compound & space group & case & functional & HSE06-calculated hydrogen adsorption energy ΔE_H [eV] \\
\hline
iridium silicide Ir$_{3}$Si & #63 & (112) surface plane & the study of adsorption in HSE06 (starting from r²SCAN's structures) & -0.762 \\
TiNbC2 & R-3m & (10-14) surface & the study of adsorption in HSE06 (starting from r²SCAN's structures) & -0.01 \\